When the Hf-Pt compound HfPt (P4/nmm, tetragonal) is calculated with MACE-MPA-0 (machine-learned potential), the unit cell volume (Z = 2) is 74.80 Å³ and the volume per atom is 18.70 Å³.
When CaYO4B (Pnma, orthorhombic) is calculated with DFT-r2SCAN, the unit cell volume (28 atoms) is 359.0 Å³.
When BaLaCrO4 (I4mm) is calculated with r2SCAN+U, the conventional cell volume is 197.7 Å³, the number of atoms in the cell is 14 and the volume per atom is 14.12 Å³.
We ran r2SCAN+rVV10 on Sc5Ni4Ge6 (Immm) and found that its cell volume V (Z = 2) is 479.4 Å³ and its volume per atom is 15.98 Å³.
When CsNaSnO3 (cesium sodium tin oxide) (Cmcm, orthorhombic) is calculated with DFT-r2SCAN, the unit cell volume (Z = 4) is 413.3 Å³.
When Ge2SSe (Amm2, orthorhombic) is calculated with DFT (LDA), the cell volume V is 158.0 Å³ and the number of formula units Z is 2.
When Pb2ScTaO6 (lead scandium tantalum oxide) (P4/mmm, tetragonal) is calculated with DFT-r2SCAN, the volume of the conventional unit cell is 134.9 Å³ and the number of atoms in the cell is 10.
When Hg2BeTe3 (mercury beryllium telluride) (Cc, monoclinic) is calculated with r2SCAN+rVV10, the unit cell volume is 716.6 Å³ and the number of formula units Z is 4.
When TiIrSi2 (titanium iridium silicide) (P21/m, monoclinic) is calculated with DFT-PBEsol, the cell volume is 111.4 Å³, the number of formula units Z is 2 and the volume per atom is 13.93 Å³.
We ran PET-OMAD-S (machine-learned potential) on YPd5Ge (yttrium palladium germanide) (P4/mmm, tetragonal) and found that its cell volume V (7 atoms) is 114.9 Å³ and its volume per atom is 16.42 Å³.
When In6NP4As (R3, rhombohedral) is calculated with DFT-PBEsol, the unit-cell volume (hexagonal axes) is 854.9 Å³ and the number of atoms in the cell is 36.
When Ba2RhH5 (P4/nmm) is calculated with DFT-r2SCAN, the cell volume V is 259.5 Å³ and the number of formula units Z is 2.